Calculated properties

- IrUPN in P4/nmm: DFT-r2SCAN unit cell volume 124.4 Å³, number of atoms in the cell 8
- TaAlC2 in P4/mmm: DFT-PBE unit cell volume 42.38 Å³, number of atoms in the cell 4, volume per atom 10.59 Å³
- Sc3CoC4 in Immm: DFT-PBEsol unit cell volume 172.7 Å³, number of atoms in the cell 16
- SnCdCu2Te2S2 in Fmm2: SevenNet-l3i5 (machine-learned potential) unit cell volume 831.6 Å³, number of formula units Z 4
- Ni9CoFeMn in P4mm: SCAN unit cell volume (12 atoms) 128.8 Å³
- Co6MnTa in Fm-3m: DFT-r2SCAN unit cell volume (32 atoms) 382.1 Å³
- Cu5WSi4 in P4/mmm: r²SCAN+rVV10 unit cell volume (10 atoms) 127.8 Å³
- Ga2CuInO4 in P-6m2: DFT-PBEsol unit cell volume 94.55 Å³, number of formula units Z 1